DFT results

Crystal; Space group; Case; Method; Total magnetic moment per atom [μB per atom]
CsCl-type PuRu; -; -; DFT (r2SCAN); 2.2
TiCr₂; -; (101̄0)-oriented film, thickness of about 8 Å, with substitution of the outermost Cr by Fe; DFT (PBEsol); 0.1
CsCe2Te6; Amm2; -; r2SCAN+rVV10; 0.1
BaFe₂SnO₆; P4/mmm, No. 123; -; DFT (r2SCAN); 0.8
Ir₃S₈; R3̄, No. 148; -; r2SCAN+rVV10; 0.0
Ti3Co4Sn; P4/mmm; -; DFT (r2SCAN); 0.5
Ni₆OF₁₁; Amm2, No. 38; -; r2SCAN+U; 0.3
Sr₂Cu₂MgZrSe₆; P2₁/c, No. 14; -; DFT (r2SCAN); 0.0